[r2SCAN+rVV10] Cs3PmU2S6 (C2/m): site moments without 4f moments (Pm) = 0.05 μB, site moments without 4f moments (U) = 2.55 μB